First-principles data

RbTlPbF4 in I4mm, no. 107 / HSE06 / theoretical band gap: 4.42 eV